shandite-type Pb$_2$Rh$_3$Se$_2$ by DFT-r2SCAN -> unit cell volume (hexagonal axes, 21 atoms) 422.5 Å³
ordered Mg$_{0.25}$Zn$_{0.75}$O (space group P2$_1$/m) by DFT-r2SCAN -> unit cell volume 153.8 Å³, number of atoms in the cell 16, volume per atom 9.613 Å³
LaZrPd2 (space group P4/mmm) by BEEF-vdW -> unit-cell volume (Z = 1) 88.48 Å³
Bi$_2$InZr$_2$ (space group P4/mbm) by r2SCAN+rVV10 -> unit-cell volume 251.3 Å³, number of formula units Z 2, volume per atom 25.13 Å³
Ge$_2$Se$_3$Sn$_2$Te (space group Pm) by DFT (LDA) -> cell volume V 200.8 Å³, number of formula units Z 1
AgAuI$_6$Rb$_2$ (space group C2/m) by r2SCAN+rVV10 -> unit cell volume 792.6 Å³, number of atoms in the cell 20
MnFeCd (space group Pnma) by SevenNet-l3i5 (machine-learned potential) -> conventional cell volume 187.5 Å³, number of atoms in the cell 12
Al$_3$Ni$_2$ (space group I4/mmm) by DFT-r2SCAN -> cell volume (10 atoms) 124.3 Å³